Calculated properties

[r2SCAN + spin-orbit coupling] Ba3Si4 in P42/mnm (remark: The undoped crystal's own electrons and holes change the coefficient by 10 μV/K or more up to 10¹⁹ per cm³ at 300 K, up to 10²⁰ at 600 K and up to 10²¹ at 900 K, and the second set's often at heavier doping and lower temperature too. Those values, of which some even have their sign reversed, hang on the gap, and on giving electrons and holes the same relaxation time. r2SCAN usually makes a gap too narrow. HSE06 gives these bands a gap of 0.33 eV): σ_aa/τ at zero doping and T = 300 K = 0.46 ×10¹⁸ per Ω m s, σ_aa/τ at zero doping and T = 600 K = 2.8 ×10¹⁸ per Ω m s, σ_aa/τ at zero doping and T = 900 K = 6.7 ×10¹⁸ per Ω m s, intrinsic electrical conductivity in the c direction divided by the relaxation time at 300 K = 0.17 ×10¹⁸ per Ω m s, intrinsic electrical conductivity in the c direction divided by the relaxation time at 600 K = 1.5 ×10¹⁸ per Ω m s, intrinsic electrical conductivity in the c direction divided by the relaxation time at 900 K = 3.8 ×10¹⁸ per Ω m s
[r2SCAN] CaPd9Bi2 in P4/mmm: formation energy per atom = -0.34 eV per atom
[MACE-MPA-0 (machine-learned potential)] YBa2Ag3O6 in P4/mmm, No. 123: min. optical phonon freq. at Γ (imag. as negative) = -59.62 cm-1
[r2SCAN] ZrHg in P4/mmm, No. 123: formation energy per atom = -0.25 eV per atom